Computed values

crystal	symmetry	system	method	remark	result
GeOSe	P2_1/c, #14	conduction electrons	HSE06 + SOC	-	thermoelectric power at 900 K and a carrier density of 1e+18 cm⁻³ -568 μV K⁻¹; thermoelectric power at 900 K and a carrier density of 1e+19 cm⁻³ -372 μV K⁻¹; thermoelectric power at 900 K and a carrier density of 1e+20 cm⁻³ -190 μV K⁻¹; thermoelectric power at 900 K and a carrier density of 1e+21 cm⁻³ -66 μV K⁻¹
Hf7TiO16	P-1	electrons	r2SCAN + SOC	The electrons are so heavy that they may hop rather than move in bands, which the calculation assumes	thermoelectric power at 900 K and a carrier density of 1e+18 cm⁻³ -794 μV K⁻¹; thermoelectric power at 900 K and a carrier density of 1e+19 cm⁻³ -595 μV K⁻¹; thermoelectric power at 900 K and a carrier density of 1e+20 cm⁻³ -396 μV K⁻¹; thermoelectric power at 900 K and a carrier density of 1e+21 cm⁻³ -195 μV K⁻¹
rock-salt YAs	-	hole carriers	HSE06 + SOC	-	thermoelectric power at 900 K and a carrier density of 1e+18 cm⁻³ -26 μV K⁻¹; thermoelectric power at 900 K and a carrier density of 1e+19 cm⁻³ -25 μV K⁻¹; thermoelectric power at 900 K and a carrier density of 1e+20 cm⁻³ -18 μV K⁻¹; thermoelectric power at 900 K and a carrier density of 1e+21 cm⁻³ 45 μV K⁻¹
SrAlSi5O2N7	P1, #1	conduction electrons	r2SCAN + SOC	-	thermoelectric power at 900 K and a carrier density of 1e+18 cm⁻³ -540 μV K⁻¹; thermoelectric power at 900 K and a carrier density of 1e+19 cm⁻³ -344 μV K⁻¹; thermoelectric power at 900 K and a carrier density of 1e+20 cm⁻³ -161 μV K⁻¹
CaPtTeO6	P312	holes	r2SCAN + SOC	The holes are so heavy that they may hop rather than move in bands, which the calculation assumes	thermoelectric power at 900 K and a carrier density of 1e+18 cm⁻³ 862 μV K⁻¹; thermoelectric power at 900 K and a carrier density of 1e+19 cm⁻³ 664 μV K⁻¹; thermoelectric power at 900 K and a carrier density of 1e+20 cm⁻³ 465 μV K⁻¹; thermoelectric power at 900 K and a carrier density of 1e+21 cm⁻³ 265 μV K⁻¹
rock-salt YN	-	hole carriers	HSE06 + SOC	-	thermoelectric power at 900 K and a carrier density of 1e+18 cm⁻³ 637 μV K⁻¹; thermoelectric power at 900 K and a carrier density of 1e+19 cm⁻³ 480 μV K⁻¹; thermoelectric power at 900 K and a carrier density of 1e+20 cm⁻³ 288 μV K⁻¹; thermoelectric power at 900 K and a carrier density of 1e+21 cm⁻³ 135 μV K⁻¹
KNaSO4	P-3m1, #164	hole carriers	HSE06 + SOC	The holes are so heavy that they may hop rather than move in bands, which the calculation assumes	thermoelectric power at 900 K and a carrier density of 1e+18 cm⁻³ 895 μV K⁻¹; thermoelectric power at 900 K and a carrier density of 1e+19 cm⁻³ 697 μV K⁻¹; thermoelectric power at 900 K and a carrier density of 1e+20 cm⁻³ 498 μV K⁻¹; thermoelectric power at 900 K and a carrier density of 1e+21 cm⁻³ 300 μV K⁻¹
NaGaCl4	P212121	holes	r2SCAN + SOC	The holes are so heavy that they may hop rather than move in bands, which the calculation assumes	thermoelectric power at 900 K and a carrier density of 1e+18 cm⁻³ 848 μV K⁻¹; thermoelectric power at 900 K and a carrier density of 1e+19 cm⁻³ 649 μV K⁻¹; thermoelectric power at 900 K and a carrier density of 1e+20 cm⁻³ 451 μV K⁻¹; thermoelectric power at 900 K and a carrier density of 1e+21 cm⁻³ 253 μV K⁻¹
In2Ti2O7	C2/m, #12	conduction electrons	r2SCAN + SOC	-	thermoelectric power at 900 K and a carrier density of 1e+18 cm⁻³ -798 μV K⁻¹; thermoelectric power at 900 K and a carrier density of 1e+19 cm⁻³ -600 μV K⁻¹; thermoelectric power at 900 K and a carrier density of 1e+20 cm⁻³ -402 μV K⁻¹; thermoelectric power at 900 K and a carrier density of 1e+21 cm⁻³ -205 μV K⁻¹
Ba2AgSbO6	I4/m, #87	hole carriers	r2SCAN + SOC	The undoped crystal's own electrons and holes change the coefficient by 10 μV/K or more up to 10¹⁸ per cm³ at 600 K and up to 10²⁰ at 900 K, and the second set's often at heavier doping and lower temperature too. Those values, of which some even have their sign reversed, hang on the gap, and on giving electrons and holes the same relaxation time. r2SCAN usually makes a gap too narrow. HSE06 gives these bands a gap of 1.86 eV	thermoelectric power at 900 K and a carrier density of 1e+18 cm⁻³ -158 μV K⁻¹; thermoelectric power at 900 K and a carrier density of 1e+19 cm⁻³ 210 μV K⁻¹; thermoelectric power at 900 K and a carrier density of 1e+20 cm⁻³ 482 μV K⁻¹; thermoelectric power at 900 K and a carrier density of 1e+21 cm⁻³ 297 μV K⁻¹
MgHfF6	R-3	holes	HSE06 + SOC	The holes are so heavy that they may hop rather than move in bands, which the calculation assumes	thermoelectric power at 900 K and a carrier density of 1e+18 cm⁻³ 918 μV K⁻¹; thermoelectric power at 900 K and a carrier density of 1e+19 cm⁻³ 720 μV K⁻¹; thermoelectric power at 900 K and a carrier density of 1e+20 cm⁻³ 521 μV K⁻¹; thermoelectric power at 900 K and a carrier density of 1e+21 cm⁻³ 323 μV K⁻¹
Sr2LaSbO6	P21/c	holes	r2SCAN + SOC	-	thermoelectric power at 900 K and a carrier density of 1e+18 cm⁻³ 844 μV K⁻¹; thermoelectric power at 900 K and a carrier density of 1e+19 cm⁻³ 646 μV K⁻¹; thermoelectric power at 900 K and a carrier density of 1e+20 cm⁻³ 448 μV K⁻¹; thermoelectric power at 900 K and a carrier density of 1e+21 cm⁻³ 252 μV K⁻¹
SrCa3Si2	Pmc2_1, #26	hole carriers	HSE06 + SOC	-	thermoelectric power at 900 K and a carrier density of 1e+18 cm⁻³ 202 μV K⁻¹; thermoelectric power at 900 K and a carrier density of 1e+19 cm⁻³ 446 μV K⁻¹; thermoelectric power at 900 K and a carrier density of 1e+20 cm⁻³ 265 μV K⁻¹; thermoelectric power at 900 K and a carrier density of 1e+21 cm⁻³ 113 μV K⁻¹
L12 Pt3Pb	Pm-3m	electrons	HSE06 + SOC	-	thermoelectric power at 900 K and a carrier density of 1e+18 cm⁻³ 15 μV K⁻¹; thermoelectric power at 900 K and a carrier density of 1e+19 cm⁻³ 15 μV K⁻¹; thermoelectric power at 900 K and a carrier density of 1e+20 cm⁻³ 8 μV K⁻¹; thermoelectric power at 900 K and a carrier density of 1e+21 cm⁻³ -54 μV K⁻¹
minium (Pb3O4)	-	conduction electrons	r2SCAN + SOC	-	thermoelectric power at 900 K and a carrier density of 1e+18 cm⁻³ -523 μV K⁻¹; thermoelectric power at 900 K and a carrier density of 1e+19 cm⁻³ -327 μV K⁻¹; thermoelectric power at 900 K and a carrier density of 1e+20 cm⁻³ -150 μV K⁻¹
Ba2Zn2Sb2O	P63/mmc	electrons	r2SCAN + SOC	The undoped crystal's own electrons and holes change the coefficient by 10 μV/K or more up to 10¹⁸ per cm³ at 900 K, and the second set's often at heavier doping and lower temperature too. Those values hang on the gap, and on giving electrons and holes the same relaxation time. r2SCAN usually makes a gap too narrow. HSE06 gives these bands a gap of 0.85 eV	thermoelectric power at 900 K and a carrier density of 1e+18 cm⁻³ -333 μV K⁻¹; thermoelectric power at 900 K and a carrier density of 1e+19 cm⁻³ -422 μV K⁻¹; thermoelectric power at 900 K and a carrier density of 1e+20 cm⁻³ -239 μV K⁻¹; thermoelectric power at 900 K and a carrier density of 1e+21 cm⁻³ -85 μV K⁻¹
In2GeTe4	I-4	holes	HSE06 + SOC	-	thermoelectric power at 900 K and a carrier density of 1e+18 cm⁻³ 316 μV K⁻¹; thermoelectric power at 900 K and a carrier density of 1e+19 cm⁻³ 516 μV K⁻¹; thermoelectric power at 900 K and a carrier density of 1e+20 cm⁻³ 328 μV K⁻¹; thermoelectric power at 900 K and a carrier density of 1e+21 cm⁻³ 130 μV K⁻¹
LaCuW2O8	P-1, #2	hole carriers	r2SCAN + SOC	The undoped crystal's own electrons and holes change the coefficient by 10 μV/K or more up to 10¹⁸ per cm³ at 900 K, and the second set's often at heavier doping and lower temperature too. Those values hang on the gap, and on giving electrons and holes the same relaxation time. r2SCAN usually makes a gap too narrow. HSE06 gives these bands a gap of 2.64 eV	thermoelectric power at 900 K and a carrier density of 1e+18 cm⁻³ 710 μV K⁻¹; thermoelectric power at 900 K and a carrier density of 1e+19 cm⁻³ 584 μV K⁻¹; thermoelectric power at 900 K and a carrier density of 1e+20 cm⁻³ 386 μV K⁻¹; thermoelectric power at 900 K and a carrier density of 1e+21 cm⁻³ 186 μV K⁻¹
SrP3	C2/m	holes	HSE06 + SOC	-	thermoelectric power at 900 K and a carrier density of 1e+18 cm⁻³ 15 μV K⁻¹; thermoelectric power at 900 K and a carrier density of 1e+19 cm⁻³ 251 μV K⁻¹; thermoelectric power at 900 K and a carrier density of 1e+20 cm⁻³ 197 μV K⁻¹; thermoelectric power at 900 K and a carrier density of 1e+21 cm⁻³ 48 μV K⁻¹
DySBr	Pmmn	electrons	r2SCAN + SOC	-	thermoelectric power at 900 K and a carrier density of 1e+18 cm⁻³ -770 μV K⁻¹; thermoelectric power at 900 K and a carrier density of 1e+19 cm⁻³ -572 μV K⁻¹; thermoelectric power at 900 K and a carrier density of 1e+20 cm⁻³ -377 μV K⁻¹; thermoelectric power at 900 K and a carrier density of 1e+21 cm⁻³ -194 μV K⁻¹
ScInTe3	Cmc21	electrons	HSE06 + SOC	-	thermoelectric power at 900 K and a carrier density of 1e+18 cm⁻³ -482 μV K⁻¹; thermoelectric power at 900 K and a carrier density of 1e+19 cm⁻³ -452 μV K⁻¹; thermoelectric power at 900 K and a carrier density of 1e+20 cm⁻³ -258 μV K⁻¹; thermoelectric power at 900 K and a carrier density of 1e+21 cm⁻³ -85 μV K⁻¹
SrAl2Si2	P-3m1	holes	HSE06 + SOC	-	thermoelectric power at 900 K and a carrier density of 1e+18 cm⁻³ -66 μV K⁻¹; thermoelectric power at 900 K and a carrier density of 1e+19 cm⁻³ -61 μV K⁻¹; thermoelectric power at 900 K and a carrier density of 1e+20 cm⁻³ -11 μV K⁻¹; thermoelectric power at 900 K and a carrier density of 1e+21 cm⁻³ 80 μV K⁻¹
AgZnGaTe3	Cm, #8	conduction electrons	HSE06 + SOC	-	thermoelectric power at 900 K and a carrier density of 1e+18 cm⁻³ -502 μV K⁻¹; thermoelectric power at 900 K and a carrier density of 1e+19 cm⁻³ -332 μV K⁻¹; thermoelectric power at 900 K and a carrier density of 1e+20 cm⁻³ -178 μV K⁻¹
Pr(OH)3	P63/m	electrons	r2SCAN + SOC	-	thermoelectric power at 900 K and a carrier density of 1e+18 cm⁻³ -571 μV K⁻¹; thermoelectric power at 900 K and a carrier density of 1e+19 cm⁻³ -374 μV K⁻¹; thermoelectric power at 900 K and a carrier density of 1e+20 cm⁻³ -187 μV K⁻¹; thermoelectric power at 900 K and a carrier density of 1e+21 cm⁻³ -54 μV K⁻¹
Ag2BeSnS4	I-42m	electrons	HSE06 + SOC	-	thermoelectric power at 900 K and a carrier density of 1e+18 cm⁻³ -478 μV K⁻¹; thermoelectric power at 900 K and a carrier density of 1e+19 cm⁻³ -286 μV K⁻¹; thermoelectric power at 900 K and a carrier density of 1e+20 cm⁻³ -143 μV K⁻¹
KNbS2	P6_3/mmc, #194	conduction electrons	r2SCAN + SOC	The undoped crystal's own electrons and holes change the coefficient by 10 μV/K or more up to 10¹⁸ per cm³ at 900 K, and the second set's often at heavier doping and lower temperature too. Those values hang on the gap, and on giving electrons and holes the same relaxation time. r2SCAN usually makes a gap too narrow. HSE06 gives these bands a gap of 1.29 eV	thermoelectric power at 900 K and a carrier density of 1e+18 cm⁻³ -502 μV K⁻¹; thermoelectric power at 900 K and a carrier density of 1e+19 cm⁻³ -578 μV K⁻¹; thermoelectric power at 900 K and a carrier density of 1e+20 cm⁻³ -384 μV K⁻¹; thermoelectric power at 900 K and a carrier density of 1e+21 cm⁻³ -186 μV K⁻¹
AgAlP2Se6	C2	electrons	HSE06 + SOC	-	thermoelectric power at 900 K and a carrier density of 1e+18 cm⁻³ -525 μV K⁻¹; thermoelectric power at 900 K and a carrier density of 1e+19 cm⁻³ -334 μV K⁻¹; thermoelectric power at 900 K and a carrier density of 1e+20 cm⁻³ -186 μV K⁻¹; thermoelectric power at 900 K and a carrier density of 1e+21 cm⁻³ -115 μV K⁻¹
CsLiSO3·2H2O	Cm, #8	conduction electrons	r2SCAN + SOC	-	thermoelectric power at 900 K and a carrier density of 1e+18 cm⁻³ -732 μV K⁻¹; thermoelectric power at 900 K and a carrier density of 1e+19 cm⁻³ -534 μV K⁻¹; thermoelectric power at 900 K and a carrier density of 1e+20 cm⁻³ -336 μV K⁻¹; thermoelectric power at 900 K and a carrier density of 1e+21 cm⁻³ -146 μV K⁻¹
CsAg3Se2	C2/m	electrons	HSE06 + SOC	-	thermoelectric power at 900 K and a carrier density of 1e+18 cm⁻³ -443 μV K⁻¹; thermoelectric power at 900 K and a carrier density of 1e+19 cm⁻³ -262 μV K⁻¹
MgZnSnO4	Imma	electrons	r2SCAN + SOC	-	thermoelectric power at 900 K and a carrier density of 1e+18 cm⁻³ -475 μV K⁻¹; thermoelectric power at 900 K and a carrier density of 1e+19 cm⁻³ -280 μV K⁻¹; thermoelectric power at 900 K and a carrier density of 1e+20 cm⁻³ -113 μV K⁻¹
Cd3Se2S	Cc, #9	conduction electrons	r2SCAN + SOC	-	thermoelectric power at 900 K and a carrier density of 1e+18 cm⁻³ -371 μV K⁻¹; thermoelectric power at 900 K and a carrier density of 1e+19 cm⁻³ -187 μV K⁻¹; thermoelectric power at 900 K and a carrier density of 1e+20 cm⁻³ -66 μV K⁻¹
InV3O9	C2/c, #15	conduction electrons	HSE06 + SOC	-	thermoelectric power at 900 K and a carrier density of 1e+18 cm⁻³ -758 μV K⁻¹; thermoelectric power at 900 K and a carrier density of 1e+19 cm⁻³ -560 μV K⁻¹; thermoelectric power at 900 K and a carrier density of 1e+20 cm⁻³ -361 μV K⁻¹; thermoelectric power at 900 K and a carrier density of 1e+21 cm⁻³ -163 μV K⁻¹